According to r²SCAN+rVV10 with HSE06 band edges, MoTe2/ZrSSe bilayer (remark: unreliable, as it has next to no gap) has a conduction band lineup (top layer measured from the bottom layer) of 1.09 eV.